Simulation summary

Calculations on NaGaSe2 [Ibam] with PET-OMat-S+D3(BJ) (machine-learned potential) yield a unit-cell volume (Z = 4) of 355.9 Å³.

With hybrid DFT (HSE06), we obtain for Li2Pt [Fm-3m] a volume of the unit cell (12 atoms) of 207.7 Å³.